r2SCAN with HSE06 band edges gives zinc at the gallium position (ZnGa) in MgGa4O7 (C2/c) (8f site at (0.12, 0.44, 0.71)) an unpaired-electron count n_unp at a net charge of +1 of 0.00, an unpaired-electron count n_unp at a net charge of 0 of 1 and an unpaired-electron count n_unp at a net charge of -1 of 0.00.